First-principles data

hybrid DFT (HSE06) gives a freestanding sheet of TaWSe4 in Pmma, #51 (1L) an electron work function of 5.49 eV. DFT-PBEsol gives a slab model of the (110) surface of CaLaS2 (roughly 12 Å in thickness, a {100} face of the cubic parent, outermost calcium substituted with strontium) an electron work function of 1.94 eV. DFT (r2SCAN) gives a (314) slab of V4Mo3Tc in I4/mmm, #139 an electron work function of 4.03 eV. DFT (r2SCAN) predicts that a (110) slab of V3Co in Pm-3n, #223 (top layer half a plane of V, then V and Co) has an electron work function of 4.10 eV. DFT (r2SCAN) gives the (0001) surface of Mn2AlC in P63/mmc (ending in Al over Mn) an electron work function of 4.24 eV. DFT (r2SCAN) predicts that the (0001) surface of Ba4Ir2O9 in P-3m1 (ending in BaO3 over Ir) has an electron work function of 3.84 eV. r²SCAN+SOC predicts that a (100) slab of BaCuSi in P4/nmm, #129 (8.3 Å thin film) has an electron work function of 2.78 eV. r²SCAN+rVV10 predicts that a (10-11) slab of KCaPt6B2 in P6/mmm, #191 has an electron work function of 3.26 eV. DFT (r2SCAN) predicts that a (100) slab of Zr3Al2 in P4_2/mnm, #136 (top layer 2 Al, then Zr) has an electron work function of 4.14 eV. DFT (r2SCAN) gives a (0001) slab of La2In in P-6m2, #187 (top layer LaIn, then La) an electron work function of 3.38 eV. r²SCAN+rVV10 predicts that the (112) surface of TmNb2Al4 in I4/mmm has an electron work function of 4.04 eV. DFT-PBEsol predicts that a (101) slab of LaNi4Si2 in I4/mcm, #140 (12.8 Å thin film) has an electron work function of 3.78 eV. r²SCAN+rVV10 predicts that a (0001) slab of pilsenite (Bi4Te3) (top layer Te, then Bi) has an electron work function of 4.71 eV. DFT (r2SCAN) predicts that a (100) slab of Gd2Mo2C3 in C2/m, #12 (top layer C, then Gd) has an electron work function of 4.84 eV. DFT (r2SCAN) predicts that a slab model of the (100) surface of Pd4Au5 (roughly 8 Å in thickness, a {110} face of the cubic parent, outermost gold substituted with zinc) has an electron work function of 4.60 eV. DFT (r2SCAN) predicts that a (01-15) slab of Sc2B2O in R-3m, #166 has an electron work function of 3.00 eV. DFT (r2SCAN) gives the (411) surface of Nb5Si3 in I4/mcm an electron work function of 4.04 eV. DFT (r2SCAN) gives a (130) slab of Sc2TiN3 in Immm, #71 an electron work function of 2.41 eV. DFT (r2SCAN) predicts that a (111) slab of ReAl6 in Cmcm, #63 (top layer Al, then Al and 2 Al) has an electron work function of 4.33 eV. DFT (r2SCAN) gives the (0001) surface of shandite-type Ni3Sn2S2 in R-3m (ending in half a plane of Sn over S) an electron work function of 4.71 eV. DFT (r2SCAN) gives the (111) surface of La2CoGa6 in Fm-3m (ending in 3 Ga over La) an electron work function of 3.74 eV. hybrid DFT (HSE06) predicts that the (001) surface of TaNb2 in I4/mmm (9.8 Å film) has an electron work function of 3.63 eV. DFT (r2SCAN) gives a (010) slab of TiRhPt6BeSi in Cmmm, #65 an electron work function of 5.46 eV. DFT (r2SCAN) gives a (100) slab of Fe6SiB in P2_1/m, #11 an electron work function of 4.31 eV.